Crystal	Symmetry	Case	Theory	Remark	Result
TlPuGe₂Br₈	No. 2	-	r2SCAN+rVV10	-	E_form -1.03 eV per atom
AgCuF₆	No. 148	+2.4% equibiaxial strain in (112̄0), other strain components zero	hybrid DFT (HSE06)	-	maximum local spin moment 1.241 Bohr magnetons; average in-plane normal stress (+ tensile, − compressive) 2.506 GPa
Cu₄ZnAl	No. 12	under biaxial strain of +0.75% in the (100) plane	DFT (PBEsol)	without LO-TO splitting	highest Γ-point phonon frequency 306 cm⁻¹
Ti₂NbAl₅	No. 139	-	DFT-LDA	-	mean atomic volume 15.3 Å³ per atom